Calculated properties

| Compound | Space group | System | Theory | Remark | Result |
|---|---|---|---|---|---|
| Fe<sub>2</sub>Co<sub>3</sub>Pd<sub>6</sub>Sn | #123 | - | DFT (r2SCAN) | - | mean atomic volume 13.8 Å3/atom |
| Ir<sub>2</sub>AuIn<sub>4</sub> | #166 | - | DFT (r2SCAN) | metallic, and in good metals electrons carry most of the heat | Pugh's ratio B/G 4.38; v<sub>l</sub> 3.37 km/s; shear-wave speed c<sub>s</sub> 1.41 km/s; mean acoustic wave velocity 1.60 km/s; T<sub>Debye</sub> 171 K; minimum lattice thermal conductivity 0.45 W m-1 K-1 |
| C<sub>13</sub>H<sub>28</sub>N<sub>2</sub>O<sub>13</sub> | #1 | - | r2SCAN+rVV10 shifted to the HSE06 gap | - | long-wavelength limit of the optical refractive index n<sub>∞</sub> 1.58; ε<sub>∞</sub> 2.49; optical constant n at 589 nm 1.59; birefringence Δn at long wavelengths 0.053; optical birefringence at 589 nm 0.055; ν<sub>d</sub> 72 |
| a-SrTiO<sub>3</sub> | - | interstitial carbon atom (C<sub>i</sub>), site-averaged | hybrid DFT (HSE06) | this method failed its lab check; a learned potential made the glass | (2+/1-) charge transition level above the VBM 3.67 eV; (2+/1-) charge transition level below the CBM 1.14 eV; (1+/2-) charge transition level above the VBM 3.70 eV; (1+/2-) charge transition level below the CBM 1.11 eV |